First-principles data

At the r2SCAN meta-GGA level, the (010) surface of Ni3IrPt6B (Cmcm) (slab: large) shows a NH₃ adsorption energy (r2SCAN) of -1.42 eV.